{"formula": "In3Ga9Al2", "sg": "Immm", "xc": "r2SCAN", "real part of the dielectric constant at a wavelength of 633 nm": -51, "optical dielectric constant (imaginary part, 633 nm)": 30}
{"formula": "CaIrPdGe2", "sg": "I-4m2", "xc": "r2SCAN", "real part of the dielectric constant at a wavelength of 633 nm": -3.7, "optical dielectric constant (imaginary part, 633 nm)": 13}
{"formula": "Y3Co2Si7", "sg": "Cmmm", "xc": "r2SCAN", "real part of the dielectric constant at a wavelength of 633 nm": 10, "optical dielectric constant (imaginary part, 633 nm)": 26}
{"formula": "Mg4Ag", "sg": "R-3m", "xc": "r2SCAN", "real part of the dielectric constant at a wavelength of 633 nm": -27, "optical dielectric constant (imaginary part, 633 nm)": 8.0}
{"formula": "Ba2Pt4Sn3As", "sg": "P-4m2", "xc": "r2SCAN", "real part of the dielectric constant at a wavelength of 633 nm": -8.6, "optical dielectric constant (imaginary part, 633 nm)": 13}
{"formula": "CoPt3", "sg": "Pmm2", "xc": "r2SCAN", "real part of the dielectric constant at a wavelength of 633 nm": -15, "optical dielectric constant (imaginary part, 633 nm)": 26}
{"formula": "La8RuIn2", "sg": "C2/m", "xc": "r2SCAN", "real part of the dielectric constant at a wavelength of 633 nm": -3.4, "optical dielectric constant (imaginary part, 633 nm)": 24}
{"formula": "LaNi4Sb2", "sg": "P42/mnm", "xc": "r2SCAN", "real part of the dielectric constant at a wavelength of 633 nm": -0.41, "optical dielectric constant (imaginary part, 633 nm)": 16}